DFT results

Q: What does r2SCAN with spin–orbit coupling give for BeNaPO4 (space group I-4)?
A: The valence spin splitting is 7 meV and the conduction spin splitting is 0.00 meV.